r2SCAN+rVV10 shifted to the HSE06 gap predicts that CsNaSeCl6 (P312, trigonal) has a direct absorption edge (α = 1 μm⁻¹) of 4.04 eV, a calculated absorption onset relative to the band gap of 0.11 eV, a direct absorption edge (α = 10 μm⁻¹) of 4.04 eV, a direct absorption coefficient at 589 nm of 0.00 per μm and an ideal solar cell efficiency η (thickness L = 0.5 μm, direct absorption) of 0.0 %.
r2SCAN shifted to the HSE06 gap + spin-orbit coupling gives sodium yttrium iodide (NaYI4) (P2/m, monoclinic) a direct absorption edge (α = 1 μm⁻¹) of 3.19 eV, a calculated absorption onset relative to the band gap of 0.27 eV, a direct absorption edge (α = 10 μm⁻¹) of 4.14 eV, a direct absorption coefficient at 589 nm of 0.00 per μm and an ideal solar cell efficiency η (thickness L = 0.5 μm, direct absorption) of 2.7 %.